Simulation summary

compound & space group & functional & result \\
\hline
MgIn$_{2}$Se$_{4}$ & I-4, No. 82 & HSE06 & cell volume V (Z = 2) 406.3 Å³; volume per atom 29.02 Å³ \\
CaTa$_{2}$O$_{6}$ & C2/m, No. 12 & HSE06 & cell volume V 248.8 Å³; number of formula units Z 2; volume per atom 13.82 Å³ \\
Hf$_{2}$Si$_{6}$C$_{7}$Ge & R3m, No. 160 & r²SCAN & cell volume V (hexagonal axes) 610.5 Å³; number of atoms in the cell 48; volume per atom 12.72 Å³ \\
MnCuZnP$_{2}$ & Immm, No. 71 & r2SCAN+rVV10 & cell volume V (Z = 4) 265.0 Å³ \\
WNi$_{3}$P$_{2}$ & P2$_{1}$/m, No. 11 & PBE & cell volume V 143.6 Å³; number of atoms in the cell 12 \\
Al2NP & P-4m2 & PET-OMat-S (machine-learned potential) & cell volume V (Z = 2) 119.6 Å³ \\
CsLaS$_{2}$ & R-3m, No. 166 & r²SCAN & cell volume V (hexagonal axes, 12 atoms) 394.9 Å³; volume per atom 32.91 Å³ \\
ordered Sn$_{0.125}$Si$_{0.875}$ & I-42m, No. 121 & PET-MAD-S 1.6 (machine-learned potential) & cell volume V (16 atoms) 348.0 Å³; volume per atom 21.75 Å³ \\
Mn$_{3}$Ni & I4/mmm, No. 139 & r²SCAN & cell volume V 103.2 Å³; number of atoms in the cell 8 \\
BaCdPF & P4/nmm, No. 129 & r²SCAN & cell volume V (8 atoms) 180.0 Å³ \\
MnZr2Cl6 & C2/m & r2SCAN+U & cell volume V 425.2 Å³; number of formula units Z 2 \\
B19 CdAu & Pmma, No. 51 & r²SCAN & cell volume V 75.13 Å³; number of formula units Z 2; volume per atom 18.78 Å³ \\
ordered Mg$_{0.25}$Cd$_{0.75}$TiBi & Amm2, No. 38 & PET-OMat-S (machine-learned potential) & cell volume V (24 atoms) 564.4 Å³; volume per atom 23.51 Å³ \\
KRbAl2Ge2O8 & P3 & r²SCAN & cell volume V 221.5 Å³; number of atoms in the cell 14 \\
SrSnN$_{2}$ & Pna2$_{1}$, No. 33 & HSE06 & cell volume V 285.9 Å³; number of formula units Z 4 \\
ordered FeSe$_{1.5}$S$_{0.5}$ & Pm, No. 6 & r²SCAN & cell volume V 94.32 Å³; number of atoms in the cell 6 \\
CsTiBr3 & P63/mmc & LDA & cell volume V 282.6 Å³; number of formula units Z 2 \\
Sn$_{2}$IrO$_{6}$ & Cmmm, No. 65 & r²SCAN & cell volume V 418.3 Å³; number of formula units Z 4; volume per atom 11.62 Å³ \\
HClO & P212121 & r2SCAN+D4 & cell volume V (12 atoms) 226.9 Å³ \\
AuCu3-type LaPd$_{3}$ & - & MS2 & cell volume V (Z = 1) 72.00 Å³ \\
VCoGa$_{8}$ & Pm-3m, No. 221 & r²SCAN & cell volume V (Z = 1) 174.0 Å³ \\
Li$_{3}$Mg$_{2}$Mo$_{3}$O$_{8}$ & I2$_{1}$3, No. 199 & r2SCAN+U & cell volume V 634.9 Å³; number of atoms in the cell 64 \\
Sr$_{2}$W$_{2}$N$_{5}$ & C2/m, No. 12 & PET-OMAD-S (machine-learned potential) & cell volume V (Z = 2) 278.9 Å³ \\
ordered ScIn$_{0.5}$Ga$_{0.5}$O$_{3}$ & R3, No. 146 & r²SCAN & cell volume V (hexagonal axes) 345.7 Å³; number of atoms in the cell 30 \\
La12In20O47Te & P1 & HSE06 & cell volume V 1214 Å³; number of atoms in the cell 80 \\
MgPd$_{2}$Zn & I4/mmm, No. 139 & r²SCAN & cell volume V 117.4 Å³; number of formula units Z 2 \\
Mn$_{3}$Fe$_{2}$IrSi$_{6}$ & C2/m, No. 12 & r²SCAN & cell volume V 260.1 Å³; number of formula units Z 2 \\
chalcopyrite CdSnAs2 & I-42d & HSE06 & cell volume V (Z = 4) 452.3 Å³ \\
ZrTiVN$_{3}$ & P3m1, No. 156 & PET-OMat-S (machine-learned potential) & cell volume V 61.13 Å³; number of formula units Z 1 \\
Nb$_{4}$S$_{3}$Se$_{4}$Te & Cm, No. 8 & LDA & cell volume V 504.2 Å³; number of formula units Z 2 \\
W$_{5}$Ta$_{3}$Mo & Imm2, No. 44 & PBEsol & cell volume V (18 atoms) 291.7 Å³; volume per atom 16.20 Å³ \\
TiGe & F-43m, No. 216 & AM05 & cell volume V (8 atoms) 192.8 Å³; volume per atom 24.10 Å³ \\